Computed values

DFT-r2SCAN run on tetragonal Ge2Sb2TaZr (P4mm) finished: worst-axis resistivity scaling figure of merit ρ0 × λ = 80.3 ×10⁻¹⁶ Ω m²
DFT-r2SCAN run on Ti2TaAuC (P4/mmm) finished: worst-axis resistivity scaling figure of merit ρ0 × λ = 19.5 ×10⁻¹⁶ Ω m², current spin polarization = -9 %
DFT-r2SCAN run on rhombohedral Co8Hf3Ni (R3m) finished: worst-axis resistivity scaling figure of merit ρ0 × λ = 22.8 ×10⁻¹⁶ Ω m², current spin polarization = 71 %
DFT-r2SCAN run on tetragonal Cr5MoW4 (P4/mmm) finished: worst-axis resistivity scaling figure of merit ρ0 × λ = 12.3 ×10⁻¹⁶ Ω m², current spin polarization = -25 %
DFT-r2SCAN run on tetragonal Ga2HfMo2 (P4/mbm) finished: worst-axis resistivity scaling figure of merit ρ0 × λ = 40.8 ×10⁻¹⁶ Ω m²
DFT-r2SCAN run on tetragonal Cu2HoSi2 (I4/mmm) finished: worst-axis resistivity scaling figure of merit ρ0 × λ = 17.2 ×10⁻¹⁶ Ω m²
DFT-r2SCAN run on rhombohedral Co4Ga3Mn (R-3m) finished: worst-axis resistivity scaling figure of merit ρ0 × λ = 216 ×10⁻¹⁶ Ω m²
DFT-r2SCAN run on monoclinic CoLa8Ni2Rh (P2/m) finished: worst-axis resistivity scaling figure of merit ρ0 × λ = 37.6 ×10⁻¹⁶ Ω m², current spin polarization = -16 %
DFT-r2SCAN run on orthorhombic Cu6Ga6Sc (Immm) finished: worst-axis resistivity scaling figure of merit ρ0 × λ = 16.9 ×10⁻¹⁶ Ω m²
DFT-r2SCAN run on Y2PdAuGa4 (Amm2) finished: worst-axis resistivity scaling figure of merit ρ0 × λ = 36.3 ×10⁻¹⁶ Ω m²
DFT-r2SCAN run on tetragonal Al2CuS4 (I-42m) finished: worst-axis resistivity scaling figure of merit ρ0 × λ = 86.4 ×10⁻¹⁶ Ω m², current spin polarization = -99 %
DFT-r2SCAN run on Pd4Au3Zn (I4/mmm) finished: worst-axis resistivity scaling figure of merit ρ0 × λ = 13.8 ×10⁻¹⁶ Ω m²
DFT-r2SCAN run on orthorhombic Cr2Pd6Pt (Fmmm) finished: worst-axis resistivity scaling figure of merit ρ0 × λ = 10.5 ×10⁻¹⁶ Ω m²
r²SCAN+rVV10 run on orthorhombic BaCuS3Sr (Cmcm) finished: worst-axis resistivity scaling figure of merit ρ0 × λ = 419 ×10⁻¹⁶ Ω m²
DFT-r2SCAN run on tetragonal CuTaZn (I4mm) finished: worst-axis resistivity scaling figure of merit ρ0 × λ = 16.0 ×10⁻¹⁶ Ω m²
DFT-r2SCAN run on tetragonal Ba2CaIn3Pt4 (P-4m2) finished: worst-axis resistivity scaling figure of merit ρ0 × λ = 25.4 ×10⁻¹⁶ Ω m²
DFT-r2SCAN run on tetragonal AlAu6La (P4/mmm) finished: worst-axis resistivity scaling figure of merit ρ0 × λ = 29.9 ×10⁻¹⁶ Ω m²
DFT-r2SCAN run on monoclinic AuCu2Y2 (C2/m) finished: worst-axis resistivity scaling figure of merit ρ0 × λ = 29.4 ×10⁻¹⁶ Ω m²
DFT-r2SCAN run on orthorhombic Ba2InZn2 (Cmmm) finished: worst-axis resistivity scaling figure of merit ρ0 × λ = 44.8 ×10⁻¹⁶ Ω m²
DFT-r2SCAN run on orthorhombic AlCu3La3 (Cmcm) finished: worst-axis resistivity scaling figure of merit ρ0 × λ = 24.7 ×10⁻¹⁶ Ω m²
DFT-r2SCAN run on Pd2Ag5Au5 (C2/m) finished: worst-axis resistivity scaling figure of merit ρ0 × λ = 14.6 ×10⁻¹⁶ Ω m²
DFT-r2SCAN run on tetragonal NiRh2Y3 (P4/mmm) finished: worst-axis resistivity scaling figure of merit ρ0 × λ = 16.0 ×10⁻¹⁶ Ω m²
DFT-r2SCAN run on Na6PdAu2 (R-3m) finished: worst-axis resistivity scaling figure of merit ρ0 × λ = 30.6 ×10⁻¹⁶ Ω m²
DFT-r2SCAN run on tetragonal Au2CuSc3 (P4/mmm) finished: worst-axis resistivity scaling figure of merit ρ0 × λ = 14.8 ×10⁻¹⁶ Ω m²